DFT results

IrGdH$_{6}$ (R-3m) by r²SCAN => enthalpy of formation -0.5 eV atom⁻¹
AlTaHf$_{2}$ (P4/mmm) by r²SCAN => enthalpy of formation -0.2 eV atom⁻¹
InTlF$_{6}$ (P-31c) by r²SCAN => enthalpy of formation -2.4 eV atom⁻¹
Bi$_{3}$Ca$_{3}$As$_{2}$PSeS$_{2}$ (P1) by AM05 (remark: doubtful: it includes the strain energy of another functional's geometry) => enthalpy of formation -0.9 eV atom⁻¹
cesium hexafluoroiodate(V) (R-3m) by r²SCAN => enthalpy of formation -2.1 eV atom⁻¹
Ga$_{4}$Pd$_{4}$Ba (I4/m) by r²SCAN => enthalpy of formation -0.7 eV atom⁻¹
Al$_{5}$Ru$_{2}$Ti (Pmmm) by MACE-MPA-0 (machine-learned potential) => enthalpy of formation -0.4 eV atom⁻¹
Nb$_{4}$Hf$_{2}$Ge$_{6}$Sb$_{5}$Te (P4mm) by r²SCAN => enthalpy of formation -0.4 eV atom⁻¹
NiSrBa$_{2}$O$_{4}$ (C2/c) by GGA-PBEsol => enthalpy of formation -2.2 eV atom⁻¹
In$_{2}$Ti$_{3}$Mg$_{3}$ (Amm2) by PET-OMat-S (machine-learned potential) => enthalpy of formation 0.0 eV atom⁻¹
Mg14CrZn (Amm2) by r²SCAN => enthalpy of formation 0.0 eV atom⁻¹
Zn$_{4}$Cd$_{4}$Se$_{7}$Te (P3m1) by r²SCAN => enthalpy of formation -0.7 eV atom⁻¹
VAg$_{2}$AsO$_{6}$ (P-1) by r²SCAN => enthalpy of formation -1.4 eV atom⁻¹
ScPrS$_{3}$ (Pnma) by r²SCAN => enthalpy of formation -2.3 eV atom⁻¹
RhNb (P4/mmm) by PET-MAD-S 1.6 (machine-learned potential) => enthalpy of formation -0.4 eV atom⁻¹
IrHfGe (P-62m) by r²SCAN => enthalpy of formation -0.9 eV atom⁻¹
FeLi$_{4}$SbTe$_{2}$O$_{12}$ (P1) by r²SCAN => enthalpy of formation -1.7 eV atom⁻¹
Y2MgAl (Fm-3m) by r²SCAN => enthalpy of formation -0.3 eV atom⁻¹
Au$_{5}$Ag$_{4}$Mg (P4/mmm) by r²SCAN => enthalpy of formation -0.2 eV atom⁻¹
AuCa$_{4}$ (Fdd2) by r²SCAN => enthalpy of formation -0.3 eV atom⁻¹
SnHgCu$_{2}$Te$_{3}$S (Cm) by r²SCAN+rVV10 => enthalpy of formation -0.2 eV atom⁻¹
InBr$_{2}$Cl (C2) by r²SCAN+D4 => enthalpy of formation -1.3 eV atom⁻¹
MoScB$_{4}$ (P6/mmm) by r²SCAN => enthalpy of formation -0.7 eV atom⁻¹
AgHS (Aem2) by mBEEF (remark: doubtful: it includes the strain energy of another functional's geometry) => enthalpy of formation -0.2 eV atom⁻¹